Calculated properties

Calculations on the Au2Ga2ScZr (10-10) surface [P-6m2] (terminated by 2 Au over ScZr) with r2SCAN yield a work function of 4.86 eV.
Calculations on Ag2LaZn4 [I4/mmm] with r2SCAN (remark: metallic, and in good metals electrons carry most of the heat) yield an electronic thermal conductivity by Wiedemann Franz at 300 K of 35 W/(m K), a bulk over shear modulus of 2.75, a longitudinal sound speed of 3.94 km/s, a transverse sound speed of 1.95 km/s, a mean sound speed of 2.19 km/s, a Debye temperature of 248 K and a minimum lattice thermal conductivity of 0.63 W/(m K).
With r2SCAN, we obtain for SiP2O7 [P-1] an energy above hull of 0.0 meV/atom, a cohesive energy of 5.64 eV/atom and a density of 3.05 g/cm³. In experiments on SiP2O7 (AIII, monoclinic, P21/c), the density is 3.046 g/cm³ (single crystal, X-ray density, X-ray diffraction).
Calculations on CCoCuY2 [P4/mmm] with r2SCAN yield a log moment slope with log volume of 5.67 and a hydrostatic bulk modulus of 104 GPa.